compound  symmetry  lab value  functional  result
Fe-Ni-Zn compound FeNi₁₂Zn₃  P4/mmm  -  DFT-r2SCAN  site moments (Fe) 3.14 μB
Sr₃Fe₂HfO₉ (strontium iron hafnium oxide)  P3̄m1  -  r²SCAN+U  site moments (Fe) 3.49 μB
Ba₄Pa₃VO₁₂ (barium protactinium vanadium oxide)  Im3̄m  -  DFT-r2SCAN  site moments (Pa) 0.27 μB; site moments (V) 2.20 μB
Hf-Cr-Al compound Hf₂CrAl  P4/mmm  -  DFT-r2SCAN  site moments (Hf) -0.13 μB; site moments (Cr) 1.14 μB
RbGdAgTe3  Cmcm  -  r²SCAN+rVV10  site moments (Gd) 7.03 μB
Na₄BaCu₃F₁₂ (sodium barium copper fluoride)  Im3̄  -  r²SCAN+U  site moments (Cu) 0.78 μB; site moments (F) 0.05 μB
NbVMoO₆ (niobium vanadium molybdenum oxide)  C2/c  -  r²SCAN+U  site moments (Nb) 0.08 μB; site moments (V) 1.47 μB; site moments (Mo) 1.23 μB
Ca-Y-In compound CaY₂In₂  P4/mbm  -  DFT-r2SCAN  site moments (Ca) 0.11 μB; site moments (Y) 0.15 μB
LiTlMoF₆ (lithium thallium molybdenum fluoride)  C2  -  r²SCAN+U  site moments (Mo) 1.09 μB
C₁₉H₁₁Cl₂MnN₃  P1̄  -  r²SCAN+rVV10  site moments (Mn) 4.08 μB
K₅ZnO₂Te  P4/mmm  -  r²SCAN+rVV10  site moments (O) 0.04 μB
Ba₆InN (barium indium nitride)  C2/m  -  r²SCAN+rVV10  site moments (In) -0.29 μB
Ti-Fe-Co compound TiFeCo₂  Fm3̄m  -  DFT-r2SCAN  site moments (Ti) -0.33 μB; site moments (Fe) 3.17 μB; site moments (Co) 1.68 μB
Rb₂CuBrCl₃  Aea2  -  r²SCAN+U+rVV10  site moments (Cu) 0.57 μB; site moments (Br) 0.10 μB
TiV₃S₈ (titanium vanadium sulfide)  P6₃mc  -  DFT-r2SCAN  site moments (Ti) 0.10 μB; site moments (V) 1.10 μB
Tl₃U₂VS₆ (thallium uranium vanadium sulfide)  C2/m  -  DFT-r2SCAN  site moments (U) 2.28 μB; site moments (V) 2.39 μB
Cs3NpF6  C2/m  -  DFT-r2SCAN  site moments (Np) 3.43 μB
Cu6ScO8I  Fm-3m  -  DFT-r2SCAN  site moments (Cu) 0.46 μB; site moments (I) 0.06 μB; site moments (O) 0.14 μB
Eu₂NI  R3̄m  -  r²SCAN+rVV10  site moments (Eu) 6.67 μB; site moments (N) -0.23 μB
La-W-Fe compound LaWFe₁₁  Imm2  -  DFT-r2SCAN  site moments (La) -0.31 μB; site moments (W) -0.71 μB
MnSbF2  R-3m  -  r²SCAN+U+rVV10  site moments (Mn) 4.25 μB; site moments (F) 0.09 μB
Eu₃Lu₂Sb₃O₁₄  R3̄m  -  DFT-r2SCAN  site moments (Eu) 6.42 μB
SrPuI4  C2/m  -  r²SCAN+rVV10  site moments (Pu) 5.61 μB
Na₂UGeTe₄  P2/m  -  r²SCAN+rVV10  site moments (U) 2.14 μB
Ta-Ni-Rh compound Ta₂NiRh₅  Pbam  -  DFT-r2SCAN  site moments (Ni) 0.17 μB
Sc9Sn3C2  P-3m1  -  DFT-r2SCAN  site moments (C) -0.06 μB
TaW₂Se₄S₂  R3m  -  r²SCAN+rVV10  site moments (Ta) 0.25 μB
MnCoB2  Pmc21  -  DFT-r2SCAN  site moments (Mn) 2.19 μB; site moments (Co) 0.23 μB
SrPb₂NpO₆ (strontium lead neptunium oxide)  R3  -  DFT-r2SCAN  site moments (Np) 1.03 μB
Rb₃VBr₇ (rubidium vanadium bromide)  Cm  -  r²SCAN+U+rVV10  site moments (V) 1.16 μB
MnAu4  I4/m  ordered moment 4.15 μB (for Mn)  DFT-r2SCAN  site moments (Mn) 4.29 μB
Ce-Mg-Ni compound CeMg₂Ni₉  R3̄m  -  DFT-r2SCAN  site moments (Ce) -0.40 μB